{"compound": "β-pyrochlore W2CsO6", "method": "r2SCAN", "hull distance [meV per atom]": 28, "cohesive energy of the solid [eV atom⁻¹]": 6.09, "density of states at the Fermi energy [per eV per atom]": 0.49, "bare Sommerfeld coefficient [mJ/(mol K²)]": 10.53, "mass density [g cm⁻³]": 7.19, "formation energy with SOC [eV atom⁻¹]": -2.339}